Computed values

PBE predicts that TiCl3 (R32, no. 155) has a net moment of 1.0 μB per formula unit.

r²SCAN predicts that Lu2O2Te (P-3m1, no. 164) has a net moment of 0.00 μB per formula unit.

r2SCAN+U+rVV10 gives Sr2FeO3Br (P4/nmm, no. 129) a net moment of 0.00 μB per formula unit.

r²SCAN predicts that Sr8LaHf3V6O27 (P-31m) (remark: the magnetic order is undecided) has a net moment of 0.00 μB per formula unit.

r²SCAN gives Mn8FeGe7N16 (I-4, no. 82) a net moment of 4.00 μB per formula unit.

PBE predicts that Ti3Ni4Al (Im-3m, no. 229) has a net moment of 0.00 μB per formula unit.

r²SCAN gives Ni3CoO6 (R-3, no. 148) a net moment of 3.0 μB per formula unit.

r2SCANh gives NaAg7Cd16Ga8S32 (Cm) a net moment of 0.00 μB per formula unit.

HSEsol predicts that Ir2Si3S (P21) has a net moment of 0.00 μB per formula unit.

HSEsol gives ilmenite (TiFeO3) a net moment of 4.0 μB per formula unit.

r²SCAN predicts that PtIn3 (Immm, no. 71) has a net moment of 0.00 μB per formula unit.

r2SCAN+U gives BiCrUO6 (P-31c, no. 163) a net moment of 0.00 μB per formula unit.